[DD-r2SCANH with spin-orbit coupling] MgPb₄S₄Se in No. 87: excess of the smallest direct bandgap over the fundamental bandgap at the DD-r2SCANH level = 0.11 eV
[DD-r2SCANH with spin-orbit coupling] ordered Mg₀.₅Zn₀.₅O in No. 26: excess of the smallest direct bandgap over the fundamental bandgap at the DD-r2SCANH level = 0.00 eV